## antiferroelectric NaCN
PET-OMat-S (machine-learned potential) results
unit cell volume: 99.96 Å³
number of atoms in the cell: 6
volume per atom: 16.66 Å³

## VNb8 (space group I4/mmm)
PET-MAD-S 1.6 (machine-learned potential) results
unit cell volume: 319.1 Å³
number of atoms in the cell: 18

## BiPbK (space group P6_3mc)
PBEsol results
cell volume V: 233.0 Å³
number of atoms in the cell: 6
volume per atom: 38.83 Å³

## LuLiGeO4 (space group P2/c)
r2SCAN results
volume of the conventional unit cell (14 atoms): 142.8 Å³

## ReF4 (space group I4/mmm)
r2SCAN results
unit cell volume: 123.1 Å³
number of atoms in the cell: 10
volume per atom: 12.31 Å³

## Mg3BN3 (space group P4/mmm)
HSE06 results
cell volume V: 74.52 Å³
number of formula units Z: 1

## Cd3BeTeSe3 (space group R3m)
HSE06 results
cell volume V (hexagonal axes, 24 atoms): 647.0 Å³

## CuSiPS (space group R3m)
HSE06+D3 results
volume of the conventional unit cell (hexagonal axes, Z = 3): 206.4 Å³

## Ga4In4SSe7 (space group P3m1)
PBE+D3(BJ) results
unit cell volume: 424.1 Å³
number of formula units Z: 1
volume per atom: 26.50 Å³

## TaVO4 (space group Cmmm)
r2SCAN+U results
volume of the conventional unit cell (12 atoms): 133.4 Å³

## HgSc4S2 (space group Cmcm)
r2SCAN+rVV10 results
volume of the unit cell: 560.6 Å³
number of atoms in the cell: 28

## FeSb2 (space group Pnnm)
PET-OMat-S (machine-learned potential) results
conventional cell volume (6 atoms): 122.6 Å³
volume per atom: 20.44 Å³

## rock-salt ZrC
PBEsol results
unit cell volume (8 atoms): 101.4 Å³

## TiOF (space group Pmn2_1)
r2SCAN results
cell volume V: 69.48 Å³
number of formula units Z: 2
volume per atom: 11.58 Å³

## CoAg7Sb8S8 (space group P1)
r2SCAN+rVV10 results
unit cell volume (Z = 1): 616.1 Å³

## In6N5P (space group P31m)
r2SCAN results
cell volume: 203.7 Å³
number of atoms in the cell: 12

## TiNiF8 (space group C2)
r2SCAN+rVV10 results
volume of the conventional unit cell (Z = 2): 226.2 Å³

## Ti3CrO6 (space group P1)
r2SCAN+U results
unit cell volume (10 atoms): 105.3 Å³

## RbGd2Ag3Te5 (space group Cmcm)
PBE+U results
unit-cell volume (Z = 4): 1396 Å³
volume per atom: 31.72 Å³

## Ti3Ca2O8 (space group C2/m)
HSE06 results
unit cell volume: 318.8 Å³
number of atoms in the cell: 26

## AuPb2I7 (space group P-1)
r2SCAN+rVV10 results
unit cell volume (Z = 1): 384.1 Å³
volume per atom: 38.41 Å³

## maricite-type MnNaPO4
PBEsol results
remark: not the ground state
cell volume V: 329.9 Å³
number of atoms in the cell: 28

## BiSr4LiTe3 (space group Pmmn)
r2SCAN results
cell volume (Z = 2): 634.1 Å³

## Cu2InGa3Te8 (space group F222)
PBEsol results
volume of the unit cell: 1634 Å³
number of atoms in the cell: 56